Formula  Space group  Method  Result
Sr-Mg-Pd-Zn compound SrMgPdZn  R3m  HSE06  cell volume V (hexagonal axes, Z = 3) 301.0 Å³; volume per atom 25.09 Å³
Li4ICl3  Pm-3m  PBEsol  cell volume V 152.9 Å³; number of formula units Z 1
barium strontium rhodium oxide Ba3SrRh2O9  P-3m1  CHGNet 0.3.0 (machine-learned potential)  cell volume V (Z = 1) 246.4 Å³; volume per atom 16.43 Å³
lithium magnesium phosphate (LiMgPO4)  Pnma  B3LYP  cell volume V 285.6 Å³; number of atoms in the cell 28
Hf2SiN4  I-42d  PBEsol  cell volume V (Z = 4) 338.6 Å³
titanium germanide Ti5Ge3  P6_3/mcm  MACE-MPA-0 (machine-learned potential)  cell volume V 260.0 Å³; number of atoms in the cell 16
MoSi  Cmmm  PET-OMat-S (machine-learned potential)  cell volume V (4 atoms) 58.27 Å³
Ag3GeTe4  Pmn2_1  PET-OMAD-S (machine-learned potential)  cell volume V 482.9 Å³; number of formula units Z 2; volume per atom 30.18 Å³
iridium nickel silicide IrNiSi2  Pmm2  PET-OMAD-S (machine-learned potential)  cell volume V (Z = 1) 49.75 Å³; volume per atom 12.44 Å³
Ni2Ge3Si  Aem2  PBEsol  cell volume V 341.5 Å³; number of atoms in the cell 24
Ge3TaC  Pm-3m  PET-MAD-S 1.6 (machine-learned potential)  cell volume V (Z = 1) 76.15 Å³
BaSrAgSbO6  I-4  PBEsol  cell volume V 277.3 Å³; number of atoms in the cell 20; volume per atom 13.87 Å³